Calculated properties

r²SCAN+rVV10 gives MgSb2O6 (100) [P42/mnm]/TeO2 (101) [P41212] an ideal work of separation (W_sep) of 0.719 J m-2, a shortest interatomic distance across the interface of 2.01 Å and an interface dipole (ID) of 0.905 eV.

r²SCAN+rVV10 gives I4/mcm V5Si3(100) on P-6m2 WN(10-10) an ideal work of separation (W_sep) of 4.14 J m-2, a shortest interatomic distance across the interface of 1.96 Å and a work function difference (V5Si3 minus WN) of -1.24 eV.

r²SCAN+rVV10 gives TaON (100) [P21/c]/HfO2 (100) [Pca21], fit 2 an ideal work of separation (W_sep) of 3.07 J m-2, a shortest interatomic distance across the interface of 2.00 Å and an interface dipole (ID) of 0.256 eV.

r²SCAN+rVV10 predicts that BaMoO4 (101) [I41/a]/MgF2 (101) [P42/mnm] has an ideal work of separation (W_sep) of 0.61 J m-2, a shortest interatomic distance across the interface of 2.14 Å and an interface dipole (ID) of -2.38 eV.